{"formula": "ordered Ge0.5Si0.5O2", "sg": "P3121, no. 152", "case": "H interstitial", "xc": "DD-RSH-CAM", "charge-state transition level (-/+) referenced to the VBM [eV]": 6.61, "charge-state transition level (-/+) under the CBM [eV]": 2.73}
{"formula": "LaAgMo2O8", "sg": "I-4", "case": "+3% biaxial strain in the (001) plane, other dimensions held", "xc": "DFT-PBEsol", "frequency of the lowest Γ-point optical mode (negative values denote imaginary frequencies) [cm⁻¹]": 48.79, "average ε∞": 4.732, "static refractive index n(0) averaged over directions": 2.175, "birefringence (ne − no)": -0.023}
{"formula": "non-crystalline Si46N28B15C11 (ρ = 2.865 g/cm³)", "xc": "r2SCAN+rVV10", "remark": "a learned potential made the glass; this method failed its lab check; its conductivities tend to be low", "Allen–Feldman thermal conductivity κAF at 300 K [W/m-K]": 1.16, "Dth at 300 K [mm²/s]": 0.548}
{"formula": "KPaBr5", "sg": "C2/c, no. 15", "xc": "r2SCAN+rVV10", "zz component of the K electric-field-gradient tensor in its principal axis system [×10²¹ V/m²]": -0.93, "quadrupole asymmetry parameter for potassium": 0.38, "size of the K NMR quadrupolar coupling CQ [MHz]": 1.35, "highest K NQR frequency [MHz]": 0.691}
{"formula": "Si2Te3", "sg": "P-31m, no. 162", "xc": "r2SCAN+rVV10", "G-modulus [GPa]": 14.5, "modulus of elasticity [GPa]": 37.8, "Poisson ratio (ν)": 0.30, "density [g/cm³]": 5.15, "K [GPa]": 27.5, "universal elastic anisotropy (AU)": 4.0, "experiment": "Si2Te3 (hexagonal, P-31c): density = 4.5 g/cm³"}
{"formula": "B2S3", "sg": "Cc, no. 9", "case": "start: HSE06", "xc": "GW (G₀W₀@HSE06)", "calculated bandgap energy [eV]": 5.24, "experiment": "B2S3 (phase not stated): band gap = 3.7 eV"}
{"formula": "RbCaF3", "sg": "Pm-3m, no. 221", "xc": "rev-vdW-DF2", "calculated bandgap energy [eV]": 6.50, "experiment": "band gap = 10.9 eV"}
{"formula": "Ni6Cu2Al", "sg": "P42/mnm", "xc": "DFT (r2SCAN)", "magnetic polarization J [T]": 0.24, "spin polarization P at the Fermi energy [%]": -51}
{"formula": "Ca6Tc3O14", "sg": "P3, no. 143", "xc": "DFT (r2SCAN)", "calculated smallest direct band-gap energy Eg,dir [eV]": 0.24}
{"formula": "Sr4CaO5", "sg": "I4/m", "xc": "GW (G₀W₀@r2SCAN)", "calculated smallest direct band-gap energy Eg,dir [eV]": 5.86, "renormalisation factor Z at the valence-band maximum": 0.76, "QP renormalization factor Z_CBM": 0.85, "bandgap calculated with spin–orbit coupling (SOC) [eV]": 5.73, "calculated lowest direct bandgap including spin-orbit interaction [eV]": 5.83}
{"formula": "LiSr2TiN3", "sg": "P4/nmm, no. 129", "xc": "r2SCAN, with faces that a learned potential relaxed and DFT didn't", "formation energy of a 5 nm nanoparticle from MLIP-relaxed slabs (no DFT relaxation) [eV/atom]": -0.993}
{"formula": "CeCmCl5", "sg": "P21/m, no. 11", "xc": "r2SCAN+U", "avg. Bader vol. (Ce) [Å³]": 21.5, "⟨V_Bader⟩(Cm) [Å³]": 20.6, "avg. Bader vol. (Cl) [Å³]": 28.8}
{"formula": "SiF4", "sg": "I-43m, no. 217", "xc": "r2SCAN+rVV10", "constant-volume specific heat (Cv, 298 K) [J/(g K)]": 0.868}
{"formula": "Tm2Au2Sn", "sg": "P42/mnm, no. 136", "xc": "DFT (r2SCAN)", "density [g/cm³]": 12.68, "E_hull (compound itself excluded from the hull) [meV/atom]": 38, "DOS at EF [per eV per atom]": 0.27}
{"formula": "non-crystalline Ge26Te74 (at.%)", "xc": "r2SCAN with HSE06's shift", "remark": "a learned potential made the glass", "n (λ = 1550 nm)": 4.467}
{"formula": "alpha-Pb3V2O8", "sg": "C2, no. 5", "xc": "DFT (r2SCAN)", "formation energy from the elements [eV/atom]": -2.08, "experiment": "Pb3V2O8 (P21/c): formation enthalpy = -2374 kJ/mol (298 K)"}